Computed values

Compound  Symmetry  Method  Result
Hf2V2CN2  Imm2  HISS  unit cell volume (14 atoms) 163.3 Å³; volume per atom 11.66 Å³
HfZrC2  P-3m1  MACE-MPA-0 (machine-learned potential)  unit cell volume 206.4 Å³; number of atoms in the cell 16; volume per atom 12.90 Å³
Na3CuF5  C2/c  DFT (r2SCAN)  unit-cell volume 454.0 Å³; number of formula units Z 4
NiPdIn4  P4/mmm  DFT (r2SCAN)  conventional cell volume (Z = 1) 124.0 Å³
LiPN2  I-42d  DFT (PBEsol)  unit cell volume (16 atoms) 148.8 Å³; volume per atom 9.299 Å³
W2MoGeC4  P3m1  HSE03  unit-cell volume (Z = 1) 99.50 Å³; volume per atom 12.44 Å³
Hf2ZrSSe5  P3m1  PBE+D3(BJ)  volume of the unit cell (Z = 1) 215.0 Å³; volume per atom 23.89 Å³
Mn2RuP2  P42/nmc  DFT (PBE)  volume of the conventional unit cell 131.0 Å³; number of formula units Z 2
SnCSi6  P-42m  rev-vdW-DF2  volume of the conventional unit cell (Z = 1) 152.2 Å³
Fe6Al2C  Fm-3m  DFT (r2SCAN)  volume of the conventional unit cell (36 atoms) 414.7 Å³
Au2ZnGeTe4  I-42m  DFT (PBEsol)  volume of the conventional unit cell 471.9 Å³; number of formula units Z 2
NiZnTe  P4/nmm  DFT-LDA  unit-cell volume 97.74 Å³; number of atoms in the cell 6
YCo3NiB  P6/mmm  SevenNet-l3i5 (machine-learned potential)  cell volume 148.6 Å³; number of formula units Z 2
Ti7O13  P-1  r2SCAN+U  unit cell volume (40 atoms) 426.0 Å³
BaMg2Cu2  I4/mmm  DFT (PBEsol)  unit-cell volume (Z = 2) 227.2 Å³; volume per atom 22.72 Å³
thortveitite-type Mn2P2O7  C2/m  HSEsol  cell volume (Z = 2) 247.3 Å³; volume per atom 11.24 Å³